DFT results

Within AMSET without the carriers' screening of phonons (r²SCAN's bands fitted to HSE06's, with spin-orbit coupling), HfMgN2 [No. 141] is found to have an AMSET electron drift mobility at T = 600 K of 64 cm²/Vs, an AMSET-calculated power factor (PF) at 600 K, maximised over electron concentration of 4.3 μW/(cm K²), a Seebeck coefficient calculated with AMSET at 600 K and an electron concentration of 10¹⁹ cm⁻³ of -209 uV/K, a zT_max (n-type, 600 K, assumed κ_lat) of 0.21, a second-best-axis μn at 600 K computed with AMSET of 88 cm²/Vs and an electron POP scattering rate at 600 K (undoped crystal) of 95.5 per ps. CuYTe2 [No. 10] was studied in AMSET without the carriers' screening of phonons (r²SCAN's bands fitted to HSE06's, with spin-orbit coupling), where its AMSET electron drift mobility at T = 600 K equals 45 cm²/Vs, its AMSET-calculated power factor (PF) at 600 K, maximised over electron concentration equals 7.1 μW/(cm K²), its Seebeck coefficient calculated with AMSET at 600 K and an electron concentration of 10¹⁹ cm⁻³ equals -262 uV/K, its zT_max (n-type, 600 K, assumed κ_lat) equals 0.28, its second-best-axis μn at 600 K computed with AMSET equals 36 cm²/Vs and its electron POP scattering rate at 600 K (undoped crystal) equals 98.6 per ps.